According to optB86b-vdW, 1T-TiSeS has an interlayer sliding barrier of 3.65 meV Å⁻² and an interlayer slip barrier (harder-to-shear interface if there are two) of 3.65 meV Å⁻².